CuB2O4 (#56) by r²SCAN -> unit cell volume (Z = 8) 504.0 Å³, volume per atom 9.000 Å³
Ta5Au (C2/m) by r²SCAN -> unit cell volume (12 atoms) 214.2 Å³
Ca4SnSiO8 (#65) by r²SCAN -> unit cell volume 337.7 Å³, number of formula units Z 2
cubic CaGeO3 perovskite (#221) by r²SCAN -> unit cell volume (5 atoms) 52.01 Å³
Mg4Ge2Te3 (#194) by r2SCAN+rVV10 -> unit cell volume 430.4 Å³, number of atoms in the cell 18
Tl3InTiGeO10 (#11) by HSEsol -> unit cell volume 381.4 Å³, number of atoms in the cell 32
Na3Ti2O2(PO4)2F (#42) by r²SCAN -> unit cell volume 872.6 Å³, number of atoms in the cell 72
Ga2O3 (#160) by GGA-PBEsol -> unit cell volume (hexagonal axes, 15 atoms) 154.2 Å³, volume per atom 10.28 Å³
TiMo2ReS8 (#187) by rev-vdW-DF2 -> unit cell volume (Z = 1) 217.5 Å³, volume per atom 18.13 Å³
VPd2Au (#123) by r²SCAN -> unit cell volume 61.32 Å³, number of atoms in the cell 4, volume per atom 15.33 Å³
LiPd2In (#225) by r²SCAN -> unit cell volume 248.3 Å³, number of formula units Z 4, volume per atom 15.52 Å³
Ba2PdTe (#74) by r²SCAN -> unit cell volume 1269 Å³, number of formula units Z 8, volume per atom 39.66 Å³
Sr4ZnCdP2As2 (#6) by MACE-MPA-0 (machine-learned potential) -> unit cell volume 296.2 Å³, number of atoms in the cell 10, volume per atom 29.62 Å³
InGaPBi (#9) by MACE-MPA-0 (machine-learned potential) -> unit cell volume (Z = 4) 464.6 Å³
GaAlNP (#187) by SevenNet-0 (machine-learned potential) -> unit cell volume (4 atoms) 59.26 Å³
CsBr2 (I4/mmm) by PET-MAD-S 1.6 (machine-learned potential) -> unit cell volume (Z = 4) 539.8 Å³, volume per atom 44.99 Å³